DFT results

Crystal  Space group  Theory  Lattice constant a [Å]  c [Å]  Mass density [g/cc]  Mean NN distance [Å]  d_min(Cd–first shell) [Å]  Longest center-to-vertex distance in the Cd coordination polyhedron [Å]  experimental value
CdSiP2  I-42d  HSE06  5.694  10.49  3.956  2.333  2.568  2.568  a = 5.678, c = 10.423 Å (tetragonal), density = 3.97 g/cm³ (298 K, pycnometry)